r2SCAN+rVV10 gives PtAgBi6 (R-3) a N(E_F) of 0.43 per eV per atom. r2SCAN meta-GGA predicts that ScRuAuZn (Pmmm) has a N(E_F) of 0.22 per eV per atom. r2SCAN meta-GGA predicts that NaBa3RhO6 (R-3c) has a N(E_F) of 0.13 per eV per atom. r2SCAN meta-GGA gives RhPtZnIn (F-43m) a N(E_F) of 0.57 per eV per atom. r2SCAN meta-GGA gives Ca3CuAg (P21/m) a N(E_F) of 0.62 per eV per atom. r2SCAN meta-GGA gives RaEuTa2O7 (Immm) a N(E_F) of 0.27 per eV per atom. r2SCAN meta-GGA predicts that Y4Ag3 (I4/mmm) has a N(E_F) of 0.68 per eV per atom. r2SCAN meta-GGA gives Ca6PtAg5 (Cmmm) a N(E_F) of 0.71 per eV per atom. r2SCAN meta-GGA predicts that YScPt2 (P4/mmm) has a N(E_F) of 0.52 per eV per atom. r2SCAN meta-GGA gives La4PdZn (F-43m) a N(E_F) of 0.93 per eV per atom. r2SCAN meta-GGA predicts that La3N2Cl (P63/mmc) has a N(E_F) of 0.41 per eV per atom. r2SCAN meta-GGA predicts that Ca2Ge2Si (C2/m) has a N(E_F) of 0.22 per eV per atom. r2SCAN meta-GGA gives Ni4PtSe8 (C2/m) a N(E_F) of 0.56 per eV per atom. r2SCAN meta-GGA predicts that Pr2Co15Al2 (R-3m) has a N(E_F) of 0.67 per eV per atom. r2SCAN meta-GGA gives Sc2RuAg3 (P4/mmm) a N(E_F) of 0.34 per eV per atom. r2SCAN meta-GGA predicts that Sc2PtAl3 (P63/mmc) has a N(E_F) of 0.62 per eV per atom. r2SCAN meta-GGA gives Sc2Pd9Sn (P4/mmm) a N(E_F) of 0.48 per eV per atom. r2SCAN meta-GGA gives CaCu2Ge2 (I4/mmm) a N(E_F) of 0.30 per eV per atom. r2SCAN+U predicts that Li3Fe2O6 (C2/m) has a N(E_F) of 0.054 per eV per atom. r2SCAN meta-GGA gives Zr3Cu4P2 (P-62m) a N(E_F) of 0.37 per eV per atom. r2SCAN meta-GGA predicts that Zr3IrPd2 (Cmmm) has a N(E_F) of 0.91 per eV per atom. r2SCAN meta-GGA gives Mg2Pt8Sb (P4/mmm) a N(E_F) of 0.72 per eV per atom. r2SCAN meta-GGA predicts that SrAg2Ga3 (Cmcm) has a N(E_F) of 0.21 per eV per atom. r2SCAN meta-GGA gives YMg5Pd6 (P2/m) a N(E_F) of 0.41 per eV per atom.